First-principles data

| Crystal | Space group | System | Theory | Result |
|---|---|---|---|---|
| m-zirconium(IV) oxide | - | vacancy-Si pair (V_{O}–Si_{Zr}) | PBE0 | Eb for Si_{Zr}^0 + V_{O}^2+ -> (Si_{Zr}-V_{O})^2+ (energy released on pairing) 1.12 eV; Eb for Si_{Zr}^0 + V_{O}^0 -> (Si_{Zr}-V_{O})^0 (energy released on pairing) 0.73 eV; Eb for Si_{Zr}^- + V_{O}^0 -> (Si_{Zr}-V_{O})^- (energy released on pairing) 0.94 eV |
| NaMnO2 | Pmmn | - | r2SCAN+U shifted to the HSE06 gap | refractive index na at 589 nm 2.21; refractive index n along [010] at λ = 589 nm 1.85; nc(589 nm) 2.00 |
| 1T-hafnium(IV) telluride | P-3m1 | - | r2SCAN+D3 | longitudinal sound velocity 2.65 km/s; transverse sound velocity vt 1.63 km/s; Debye temperature 164 K |
| CoFeSe4 | P2_1/c | - | r2SCAN | local magnetic moment on Co 1.18 μB; local magnetic moment on Fe -0.11 μB |